Computed values

[r2SCAN+rVV10] KCd2AlTe4 in I-42m: magnetic moment per atom = 0.00 Bohr magnetons per atom